Sr2Y2CP2 (I4/mmm) / r2SCAN+rVV10 / volume of the unit cell (Z = 2): 346.2 Å³
ordered SnS0.5SeTe0.5 (Imm2) / r²SCAN / volume of the unit cell: 675.6 Å³ / number of atoms in the cell: 24
AlInO3 (R3c) / MACE-MPA-0+D3(BJ) (machine-learned potential) / unit cell volume (hexagonal axes, 30 atoms): 309.7 Å³
AlLa5Ni2 (I4/mcm) / r²SCAN / volume of the conventional unit cell (Z = 4): 879.4 Å³
ORb6Se2 (P-3m1) / MACE-MPA-0 (machine-learned potential) / unit-cell volume (9 atoms): 308.6 Å³
rock salt zirconium monocarbide (Fm-3m) / optB88-vdW / unit-cell volume: 104.0 Å³ / number of atoms in the cell: 8
Bi2Fe (I4/mcm) / PET-OMat-S (machine-learned potential) / cell volume (Z = 4): 284.7 Å³
As3N5 (C2/c) / PET-MAD-S 1.6 (machine-learned potential) / unit-cell volume (Z = 4): 490.9 Å³